| formula | symmetry | theory | formation enthalpy [eV atom⁻¹] |
|---|---|---|---|
| Zn4HfN4 | Pnma | r²SCAN | -0.5 |